Calculated properties

1. ScSn (Cmcm): hybrid DFT (HSE06) frequency of the lowest Γ-point optical mode (negative values denote imaginary frequencies) 71.13 cm^-1
2. Na2Rh (Fm-3m), P = 4 GPa: DFT (LDA) frequency of the lowest Γ-point optical mode (negative values denote imaginary frequencies) 194.1 cm^-1